{"formula": "SrRuO₃", "sg": "P4/mmm, tetragonal", "xc": "DFT-LDA", "cell volume V [Å³]": 58.36, "number of atoms in the cell": 5, "volume per atom [Å³]": 11.67}
{"formula": "Ti₃V₃Al₂C₄", "sg": "P3m1, trigonal", "xc": "GGA-PBE", "unit-cell volume (12 atoms) [Å³]": 141.4}
{"formula": "Ga5AlP6", "sg": "P31m", "xc": "GGA-PBEsol", "unit-cell volume [Å³]": 242.0, "number of atoms in the cell": 12, "volume per atom [Å³]": 20.17}
{"formula": "MnFePd₆", "sg": "Fm3̄m, cubic", "xc": "SevenNet-l3i5 (machine-learned potential)", "unit cell volume (Z = 4) [Å³]": 474.7}
{"formula": "Ti₂Rh", "sg": "I4/mmm, tetragonal", "xc": "r²SCAN", "volume of the unit cell (Z = 2) [Å³]": 91.22}
{"formula": "Pb3HfTi2O9", "sg": "Cmm2", "xc": "GGA-PBEsol", "unit-cell volume (Z = 2) [Å³]": 391.0}
{"formula": "HgSiNAs", "sg": "P3m1, trigonal", "xc": "MACE-MPA-0 (machine-learned potential)", "volume of the unit cell (4 atoms) [Å³]": 77.02}
{"formula": "Sc3Zr(BO3)4", "sg": "R32", "xc": "GGA-PBE", "unit-cell volume (hexagonal axes, Z = 3) [Å³]": 637.2}
{"formula": "Pb₇SnTe₈", "sg": "Fm3̄m, cubic", "xc": "r2SCAN+rVV10", "cell volume V (64 atoms) [Å³]": 2168, "volume per atom [Å³]": 33.88}
{"formula": "ZrTc₂Si", "sg": "Cmcm, orthorhombic", "xc": "r²SCAN", "unit cell volume [Å³]": 249.8, "number of formula units Z": 4}
{"formula": "ThOs2Ge2", "sg": "I4/mmm", "xc": "SevenNet-0 (machine-learned potential)", "unit cell volume [Å³]": 186.6, "number of formula units Z": 2}
{"formula": "ErLa₂Mn₈C₆", "sg": "Fmmm, orthorhombic", "xc": "GGA-PBE", "volume of the unit cell [Å³]": 786.1, "number of atoms in the cell": 68, "volume per atom [Å³]": 11.56}
{"formula": "YSi", "sg": "Fm3̄m, cubic", "xc": "GGA-PBE", "cell volume [Å³]": 196.6, "number of atoms in the cell": 8}
{"formula": "MnAlGe", "sg": "I4mm, tetragonal", "xc": "GGA-PBEsol", "volume of the conventional unit cell [Å³]": 76.45, "number of formula units Z": 2, "volume per atom [Å³]": 12.74}
{"formula": "Ba₂Ag₃GaSn₄", "sg": "P4̄m2, tetragonal", "xc": "r²SCAN", "unit cell volume [Å³]": 267.2, "number of formula units Z": 1}
{"formula": "NaNCO", "sg": "R3̄, rhombohedral", "xc": "r²SCAN", "unit cell volume (hexagonal axes, 72 atoms) [Å³]": 1281, "volume per atom [Å³]": 17.79}
{"formula": "SiO₂", "sg": "P2₁2₁2₁, orthorhombic", "xc": "r²SCAN", "conventional cell volume [Å³]": 172.6, "number of formula units Z": 4, "volume per atom [Å³]": 14.39}
{"formula": "HfC", "sg": "P6₃/mmc, hexagonal", "xc": "revPBE", "volume of the conventional unit cell [Å³]": 54.09, "number of formula units Z": 2}
{"formula": "ZrZn₂Sb", "sg": "I4̄m2, tetragonal", "xc": "r²SCAN", "conventional cell volume [Å³]": 148.6, "number of formula units Z": 2}
{"formula": "AgBiP₂Se₆", "sg": "R3̄, rhombohedral", "xc": "HSE06+D3", "unit cell volume (hexagonal axes, 60 atoms) [Å³]": 1448}
{"formula": "Li₂CdSn", "sg": "F4̄3m, cubic", "xc": "SevenNet-0 (machine-learned potential)", "volume of the conventional unit cell [Å³]": 322.4, "number of atoms in the cell": 16, "volume per atom [Å³]": 20.15}
{"formula": "Ga₂STe₂", "sg": "Imm2, orthorhombic", "xc": "r²SCAN", "volume of the unit cell [Å³]": 291.8, "number of atoms in the cell": 10}
{"formula": "SrCuSi", "sg": "P63/mmc", "xc": "HSE", "cell volume V [Å³]": 137.8, "number of atoms in the cell": 6}
{"formula": "Bi₃SbTe₆", "sg": "R3m, rhombohedral", "xc": "PBE+D3(BJ)", "unit cell volume (hexagonal axes) [Å³]": 992.4, "number of formula units Z": 3}
{"formula": "NbMoS₄", "sg": "Cm, monoclinic", "xc": "optB88-vdW", "unit cell volume [Å³]": 224.6, "number of formula units Z": 2}
{"formula": "GeSbI", "sg": "P3m1, trigonal", "xc": "r2SCAN+D4", "cell volume V [Å³]": 104.0, "number of formula units Z": 1}
{"formula": "TlIn₂UTe₄", "sg": "P2/m, monoclinic", "xc": "r2SCAN+rVV10", "conventional cell volume [Å³]": 269.5, "number of formula units Z": 1}
{"formula": "Co₂ZrSi₂", "sg": "I4/mmm, tetragonal", "xc": "MACE-MPA-0 (machine-learned potential)", "unit-cell volume (10 atoms) [Å³]": 135.8}
{"formula": "Cs₂Au₂I₃Cl₃", "sg": "Fmm2, orthorhombic", "xc": "PET-OMAD-S+D3(BJ) (machine-learned potential)", "cell volume V [Å³]": 1287, "number of atoms in the cell": 40}
{"formula": "TiIrRhZn", "sg": "F4̄3m, cubic", "xc": "GGA-PBEsol", "volume of the unit cell (16 atoms) [Å³]": 219.6, "volume per atom [Å³]": 13.73}
{"formula": "IrIn2", "sg": "Fm-3m", "xc": "r²SCAN", "unit cell volume [Å³]": 256.3, "number of formula units Z": 4}
{"formula": "In₂PAs", "sg": "P4̄m2, tetragonal", "xc": "PET-OMAD-S (machine-learned potential)", "unit-cell volume [Å³]": 107.1, "number of atoms in the cell": 4}